formula & space group & functional & result \\
\hline
RbSn2P2 & R-3m & r2SCAN & cell volume (hexagonal axes) 413.1 Å³; number of atoms in the cell 15 \\
monoclinic BiTeSe$_{4}$ & #10 & r2SCAN+rVV10 & cell volume V (Z = 1) 165.8 Å³; volume per atom 27.63 Å³ \\